Computed values

DFT (PBE) predicts that BaMn₉Ge₄ [I4/mcm] has a cell volume V of 798.6 Å³ and a number of formula units Z of 4.
DFT (r2SCAN) gives L12 AlCu₃ [Pm3̄m] a unit-cell volume of 48.44 Å³ and a number of atoms in the cell of 4.